r2SCAN+rVV10 predicts that hexagonal BN(0001) on tetragonal Ca2ZnN2(110) has a work of separation of 0.450 J/m², a shortest interfacial contact distance of 1.63 Å and an interfacial dipole of 0.777 eV.
r2SCAN+rVV10 predicts that Y8Te3Se3S [R-3m] has a magnitude of e²qQ/h at the S site of 1.35 MHz and a frequency of the uppermost S NQR line of 0.676 MHz.
revTPSS predicts that Hf2Zr2C3S [Cmmm] (1 + 1 superlattice) has a density of electronic states g(E) within roughly 0.4 eV on either side of the Fermi level of 0.267 states/eV per atom.
r2SCAN+U predicts that BaLa3Cr3TiO12 [P2/c] has a hole effective mass at 2° from the normal to the ab plane of 4.1 m₀, an effective mass of holes at 2° to the a-axis of 12 m₀ and a hole eff. mass (b direction) of 34 m₀.